AlCr5V6 (space group C2/m) | GGA-PBEsol | DOS within ~0.4 eV of E_F: 0.903 states/eV per atom
wurtzite-stannite ZnCu2GeS4, Zn-site Cr (Cr_Zn) | r²SCAN with HSE06 band edges | ZPL energy for electron capture by the +1 charge state: 1.16 eV | structural relaxation energy after a defect of charge +1 captures an electron: 0.10 eV | emission maximum assuming radiative electron capture by a center of charge +1: 1.06 eV | emission linewidth at 300 K for electron capture by the +1 charge state: 0.17 eV
Au2BaO4 (space group I4_1/a) | HSE | theoretical min. direct gap: 3.19 eV | theoretical band gap in the presence of spin-orbit coupling: 3.09 eV | density: 9.23 g cm⁻³ | decomposition energy (negative if stable): -183 meV/atom
CaHfB2O6 (space group R-3) | PBE0, of the electrons alone, at long wavelengths | birefringence magnitude: 0.117 | refractive index n: 1.748
stannite SnMnCu2S4, at 300 kelvin | r²SCAN | cutoff frequency for 50% of the phonon heat transport in 100 nm grains: 48 cm-1 | cutoff frequency for 90% of the phonon heat transport in 100 nm grains: 104 cm-1
MoEuRa2O6 (space group Fm-3m) | r²SCAN | local magnetic moment on Eu: 6.33 μ_B | local magnetic moment on Mo: 0.27 μ_B
ordered Ba0.5Ca0.5CO3 (space group P2_1/m), n-type carriers | r²SCAN+SOC | Seebeck coefficient at 300 K and a carrier concentration of 1e+18 cm⁻³: -597 μV/K | Seebeck coefficient at 300 K and a carrier concentration of 1e+19 cm⁻³: -400 μV/K | Seebeck coefficient at 300 K and a carrier concentration of 1e+20 cm⁻³: -215 μV/K | Seebeck coefficient at 300 K and a carrier concentration of 1e+21 cm⁻³: -78 μV/K
Zn8Cd7GdAsTe7Se8 (space group Cm) | HSE | theoretical band gap: 1.7 eV
FeMg14CuO16 (space group Pmmm) | HSE | theoretical band gap in one spin channel: 3.98 eV
SnLa5Se4 (space group I4/m) | r²SCAN+rVV10 | mean Bader basin volume V_Bader of La: 23.9 Å^3 | mean Bader basin volume V_Bader of Sn: 41.7 Å^3 | mean Bader basin volume V_Bader of Se: 33.8 Å^3
Zn0.5Cd0.5Se/Zn0.25Cd0.3125Mg0.4375S0.5Se0.5 on InP(001) | HSE06+SOC | CBO (Zn0.25Cd0.3125Mg0.4375S0.5Se0.5 relative to Zn0.5Cd0.5Se): 0.410 eV | VBO (Zn0.5Cd0.5Se relative to Zn0.25Cd0.3125Mg0.4375S0.5Se0.5): 0.524 eV | theoretical band gap of Zn0.5Cd0.5Se: 1.75 eV | theoretical band gap of Zn0.25Cd0.3125Mg0.4375S0.5Se0.5: 2.68 eV
cubic strontium sulfide (100) with a fcc aluminum(100) overlayer | r²SCAN+rVV10 with HSE06 band edges (remark: this method failed a lab check: a barrier's change between two metals on one substrate) | Schottky barrier height for electrons: 1.14 eV | Schottky barrier height for holes: 2.28 eV
amorphous Ta41Hf33Ge26 oxide | r²SCAN+rVV10 (remark: a learned potential made the glass) | mean Z*_Ge: 3.71 e | mean Z*_Hf: 4.98 e | mean Z*_O: -2.24 e | mean Z*_Ta: 5.65 e
Al2Pt2Y (space group I4/mmm) | r²SCAN | unscreened Drude plasma energy: 6.27 eV | lowest of the three principal unscreened plasma energies: 5.17 eV | lowest plasmon energy ħω_pl: 16.19 eV | −ε_1/ε_2 at 633 nm: 1.1 | solar-weighted absorptance of an optically thick sample: 30 % | visible light transmittance of a 10 nm film: 41 %
RhCuO2 (space group P6_3/mmc) | r²SCAN | maximum phonon wavenumber: 720 cm-1 | highest LO phonon frequency at Γ: 720 cm-1 | centroid of the phonon DOS: 372 cm-1 | Debye temperature Θ_D based on the mean phonon frequency ⟨ω⟩: 713 K | width of the widest forbidden frequency range between phonon bands: 61 cm-1 | E_ZPE: 69.1 meV/atom
Cr2In3NaCl9 (space group C2/m) | r²SCAN+U+rVV10 | Cr–Cl nearest-neighbor distance: 2.33 Å | Na–Cl nearest-neighbor distance: 2.62 Å | In–Cl nearest-neighbor distance: 3.27 Å